DFT results

According to r²SCAN+U, NbCoF6 [P-1] has a formation energy from the elements of -2.90 eV per atom.

According to r2SCAN meta-GGA, MgCu2-type Al2Sr [Fd-3m] (remark: without LO-TO splitting) has a highest-frequency Γ mode without LO–TO splitting of 289 1/cm.

At the r2SCAN meta-GGA level, Al16Fe4Nb3Ti [P4/mmm] shows an average volume per atom of 14.7 Å^3/atom.

According to r²SCAN+D3(BJ)-ATM, Cs2HOCl [P21/m] (on the lattice of Rb2HOCl) has a lowest q = 0 optical phonon frequency ν_opt (minus sign if imaginary) of 28.56 1/cm, a relative permittivity ε_r (electronic contribution, averaged over directions) of 2.795 and a polarization-averaged long-wavelength refractive index of 1.672.

At the HSE06+SOC level, conduction-band electrons in BeHgTe2 [I-42d] shows a Seebeck coefficient at 900 K and a carrier concentration of 1e+18 cm⁻³ of -664 μV/K, a Seebeck coefficient at 900 K and a carrier concentration of 1e+19 cm⁻³ of -466 μV/K, a Seebeck coefficient at 900 K and a carrier concentration of 1e+20 cm⁻³ of -274 μV/K and a Seebeck coefficient at 900 K and a carrier concentration of 1e+21 cm⁻³ of -109 μV/K.

At the r2SCAN meta-GGA level, Sn7C [Pm] shows a lowest q = 0 optical phonon frequency ν_opt (minus sign if imaginary) of 27.19 1/cm.

At the r2SCAN meta-GGA level, ordered Sn0.5Ge0.5O2 [I4_1md] (remark: signs depend on the cell's orientation) shows a second harmonic generation (SHG) coefficient d33 of -0.21 pm/V and a second harmonic generation (SHG) coefficient d31 of 0.06 pm/V.

At the HSE06 hybrid DFT level, WTeSe [R3m] shows a calculated direct gap E_g^dir of 1.79 eV and a bandgap calculated with spin–orbit coupling (SOC) of 1.12 eV.

At the r2SCAN meta-GGA level, a (010)-oriented Mo5SnO8 surface [P2_1/c] shows a surface energy σ of 1.00 J/m2.

According to r2SCAN meta-GGA, AlZr2Sc3 [Cmmm] has a T_Curie of 135 K, a mean-field ordering temperature of 173 K, an asymptotic Curie temperature of 173 K and a spin wave (SW) bandwidth W_SW of 205 meV.

At the r²SCAN+SOC level, GaScZnO4 [Imma] shows a spin splitting of the valence band of 0.00 meV, an α (VB spin splitting) of 0.00 eV Å, a spin splitting of the conduction band of 0.00 meV and a linear spin-splitting coefficient of the conduction band of 0.00 eV Å.

According to rVV10, a 2D sheet of Sb2S3 [P2_1/c] (number of layers: 4) has a surface ionisation energy of 5.70 eV.

At the r²SCAN+rVV10 level, the CsCl-type PrHg(100)/cubic NbN(100) interface shows an ideal work of separation of 1.94 J/m2 and a shortest interatomic distance across the interface of 2.46 Å.

According to r2SCAN meta-GGA, AlYB4 [Cmmm] has an average volume per atom of 10.2 Å^3/atom.

According to r2SCAN meta-GGA, YAg/InP(001) has an interface energy per unit area of -1.67 J/m2.

At the r2SCAN meta-GGA level, NiSe [Cmcm] shows a density of states within about 0.4 eV of the Fermi energy of 0.669 states/eV per atom, a G_VRH of 23.06 GPa, a Hill-averaged Young's modulus of 65.19 GPa, a Poisson's ratio (Voigt–Reuss–Hill average) of 0.413, a longitudinal sound speed in the polycrystalline material of 4.552 km/s and a transverse elastic wave velocity in the polycrystal of 1.752 km/s.